At the r²SCAN level, HfZrO₄ in P2₁ shows an energy above the hull (EAH) of 19 meV per atom, a cohesive energy per atom of 7.66 eV/atom, a crystallographic density D_x of 8.20 g/cc and a ΔE_f with SOC of -3.750 eV/atom.
According to r2SCAN+rVV10, K2SrSnCl6 in R3 has an energy above the hull (EAH) of 58 meV per atom, a cohesive energy per atom of 3.63 eV/atom, a crystallographic density D_x of 2.60 g/cc and a ΔE_f with SOC of -2.117 eV/atom.
According to r²SCAN, BaSr₃Ag in Cm has an energy above the hull (EAH) of 8 meV per atom, a cohesive energy per atom of 2.17 eV/atom and a crystallographic density D_x of 3.51 g/cc.
At the r²SCAN level, Sr₃P₁₄ in P2₁/c shows an energy above the hull (EAH) of 3 meV per atom, a cohesive energy per atom of 3.67 eV/atom and a crystallographic density D_x of 2.85 g/cc.
At the r²SCAN level, Rb₂PtO₂ in I4/mmm shows an energy above the hull (EAH) of 0.0 meV per atom, a cohesive energy per atom of 3.74 eV/atom, a crystallographic density D_x of 5.50 g/cc and a ΔE_f with SOC of -1.153 eV/atom.
According to r2SCAN+rVV10, InSb3F18 in P-3c1 has an energy above the hull (EAH) of 0.0 meV per atom, a cohesive energy per atom of 3.76 eV/atom, a crystallographic density D_x of 4.65 g/cc and a ΔE_f with SOC of -2.526 eV/atom.
At the r²SCAN level, BiCuO₂ in Immm shows an energy above the hull (EAH) of 95 meV per atom, a cohesive energy per atom of 3.89 eV/atom, a crystallographic density D_x of 7.67 g/cc and a ΔE_f with SOC of -0.809 eV/atom.
When LiF (Fm-3m) is measured, the cohesive energy is 203.8 kcal/mol, or 4.419 eV per atom and the density is 2.639 g/cm³ (single crystal, 298 K). According to r²SCAN, LiF has an energy above the hull (EAH) of 0.0 meV per atom, a cohesive energy per atom of 4.40 eV/atom and a crystallographic density D_x of 2.71 g/cc.
At the r2SCAN+rVV10 level, AlSBr in Pca2₁ shows an energy above the hull (EAH) of 0.0 meV per atom, a cohesive energy per atom of 4.03 eV/atom and a crystallographic density D_x of 2.92 g/cc.
According to r2SCAN+rVV10, YAlSe₃ in Pm has an energy above the hull (EAH) of 25 meV per atom, a cohesive energy per atom of 4.81 eV/atom and a crystallographic density D_x of 4.22 g/cc.
According to r2SCAN+rVV10, C₆H₁₂N₂O₈S₃Zn in P2₁ has an energy above the hull (EAH) of 173 meV per atom, a cohesive energy per atom of 4.33 eV/atom and a crystallographic density D_x of 2.14 g/cc.
According to r2SCAN+rVV10, RbKTe in F4̄3m has an energy above the hull (EAH) of 36 meV per atom, a cohesive energy per atom of 2.61 eV/atom, a crystallographic density D_x of 2.92 g/cc and a ΔE_f with SOC of -1.184 eV/atom.